Calculated properties

According to DFT-r2SCAN, AgSeF6 (Fm-3m, no. 225) has a R(450 nm) of 0.0 %, a R(550 nm) of 40 %, a R(633 nm) of 81 % and a R(650 nm) of 73 %.
At the DFT-r2SCAN level, Ga4PtPdSr2 (Amm2, no. 38) shows a R(450 nm) of 43 %, a R(550 nm) of 53 %, a R(633 nm) of 63 % and a R(650 nm) of 64 %.
At the DFT-r2SCAN level, Ga2MgY (P4/mmm, no. 123) shows a R(450 nm) of 67 %, a R(550 nm) of 69 %, a R(633 nm) of 68 % and a R(650 nm) of 67 %.
At the DFT-r2SCAN level, Au4ZrMg2Y (P4/mmm, no. 123) shows a R(450 nm) of 42 %, a R(550 nm) of 44 %, a R(633 nm) of 54 % and a R(650 nm) of 56 %.